Crystal & Symmetry & Method & Unit cell volume [Å³] & Number of atoms in the cell \\
\hline
Cm2Zr2O7 & Fd-3m, cubic & DFT (r2SCAN) & 1217 & 88 \\